Simulation summary

crystal  space group  functional  spin-conserving Eg^dir (G0W0/r²SCAN) [eV]  CBM spin splitting (G0W0, r²SCAN starting point) [eV]  spin splitting ΔE_VBM (G₀W₀/r²SCAN) [eV]
CuFeO3  R-3  G0W0@r²SCAN  0.92  0.69  0.54